Computed values

Ca3SiO5 in P-43m by TASK → calculated minimum direct band gap 5.717 eV